{"formula": "WSi2C3", "sg": "P3m1", "xc": "PBE", "conventional cell volume [Å³]": 135.7, "number of formula units Z": 2}
{"formula": "GeTiO4", "sg": "Cmmm, no. 65", "xc": "PBEsol", "cell volume (Z = 2) [Å³]": 119.1, "volume per atom [Å³]": 9.924}
{"formula": "Sc4SnTe3", "sg": "Pm-3m", "xc": "GAM", "unit cell volume (Z = 1) [Å³]": 209.4, "volume per atom [Å³]": 26.17}
{"formula": "In2AlScN4", "sg": "P2/m, no. 10", "xc": "PBEsol", "cell volume V (8 atoms) [Å³]": 89.68}
{"formula": "NiCl2", "sg": "R-3m", "xc": "PBE", "volume of the conventional unit cell (hexagonal axes) [Å³]": 211.6, "number of atoms in the cell": 9}
{"formula": "Y2LaSe4", "sg": "Cmcm, no. 63", "xc": "r²SCAN+rVV10", "volume of the conventional unit cell [Å³]": 751.8, "number of atoms in the cell": 28}
{"formula": "Ti4N4SO", "sg": "Cm, no. 8", "xc": "MACE-MPA-0+D3(BJ) (machine-learned potential)", "cell volume V (20 atoms) [Å³]": 335.0, "volume per atom [Å³]": 16.75}
{"formula": "ScCoNiF7", "sg": "Pna2_1, no. 33", "xc": "r²SCAN+U", "unit cell volume (40 atoms) [Å³]": 445.6}
{"formula": "MoW7", "sg": "Pm-3, no. 200", "xc": "GFN1-xTB (tight binding)", "unit cell volume [Å³]": 143.2, "number of atoms in the cell": 8, "volume per atom [Å³]": 17.90}
{"formula": "AlZr4Ge", "sg": "I422, no. 97", "xc": "r²SCAN", "cell volume V (12 atoms) [Å³]": 245.5}
{"formula": "barium metaantimonate", "sg": "P-31m, no. 162", "xc": "HSE06", "volume of the conventional unit cell [Å³]": 141.9, "number of formula units Z": 1}
{"formula": "Ti3N", "sg": "P6_322, no. 182", "xc": "r²SCAN", "unit cell volume (Z = 2) [Å³]": 110.2}
{"formula": "MgSmBa2N3", "sg": "Cm, no. 8", "xc": "r²SCAN", "volume of the unit cell [Å³]": 297.4, "number of atoms in the cell": 14}
{"formula": "La3Hf2N6", "sg": "I4/mmm", "xc": "r²SCAN", "unit-cell volume (22 atoms) [Å³]": 352.2}
{"formula": "Au2PbBr4", "sg": "P-1, no. 2", "xc": "r²SCAN+rVV10", "volume of the conventional unit cell [Å³]": 443.9, "number of atoms in the cell": 14}
{"formula": "Ru4ZrMg2Ge", "sg": "P4/mmm, no. 123", "xc": "HSE06", "unit cell volume [Å³]": 118.3, "number of atoms in the cell": 8, "volume per atom [Å³]": 14.79}
{"formula": "V3MgO8", "sg": "P2_1/c, no. 14", "xc": "r²SCAN+U", "unit cell volume (48 atoms) [Å³]": 595.7}
{"formula": "magnesium tin nitride", "sg": "R3m, no. 160", "xc": "MACE-MPA-0 (machine-learned potential)", "volume of the conventional unit cell (hexagonal axes) [Å³]": 175.4, "number of formula units Z": 3}
{"formula": "Cu4CsS3", "sg": "P4/mmm, no. 123", "xc": "r²SCAN+rVV10", "cell volume V (8 atoms) [Å³]": 147.5, "volume per atom [Å³]": 18.44}
{"formula": "Cd2Ag2Ba2S5", "sg": "C2/m, no. 12", "xc": "SG4", "cell volume V (Z = 2) [Å³]": 510.6, "volume per atom [Å³]": 23.21}
{"formula": "TaTiSi4", "sg": "F222, no. 22", "xc": "PBEsol", "cell volume V [Å³]": 337.2, "number of atoms in the cell": 24, "volume per atom [Å³]": 14.05}
{"formula": "Fe2LiNaO4", "sg": "P4_122, no. 91", "xc": "r²SCAN+U", "unit-cell volume [Å³]": 315.2, "number of formula units Z": 4}
{"formula": "WNbS4", "sg": "P-6m2, no. 187", "xc": "r²SCAN+rVV10", "cell volume (Z = 1) [Å³]": 112.9}
{"formula": "In2CuAgSe2S2", "sg": "P1, no. 1", "xc": "MACE-MPA-0 (machine-learned potential)", "volume of the unit cell (8 atoms) [Å³]": 202.4}